Computed values

cubic aluminum(100) on cubic zinc gallate (100), fit 4 by r2SCAN+rVV10 -> shortest interfacial contact distance 1.77 Å
hexagonal LiPd(10-10) on silica(100) [P4₁2₁2] by r2SCAN+rVV10 -> shortest interfacial contact distance 1.83 Å
cubic LaNi₂(110) on rhombohedral LaCuO₃(01-12) by r2SCAN+rVV10 -> shortest interfacial contact distance 1.78 Å, contact potential difference (CPD) -3.74 eV
orthorhombic Ta₅B₆(111) on cubic lead sulfide (100) by r2SCAN+rVV10 -> shortest interfacial contact distance 1.94 Å
monoclinic Ni₃Sn₄(100) on orthorhombic Bi₂Al₄O₉(001) by r2SCAN+rVV10 -> shortest interfacial contact distance 1.88 Å
cubic SiC₂N₄(111) on hexagonal gallium(II) sulfide (0001) by r2SCAN+rVV10 -> shortest interfacial contact distance 2.32 Å
cubic tantalum(110) on rhombohedral lanthanum aluminate (10-14) by r2SCAN+rVV10 -> shortest interfacial contact distance 1.98 Å, interface dipole barrier 1.89 eV
orthorhombic SRO(100) on tetragonal tin dioxide (100) by r2SCAN+rVV10 -> shortest interfacial contact distance 1.91 Å, interface dipole barrier -1.86 eV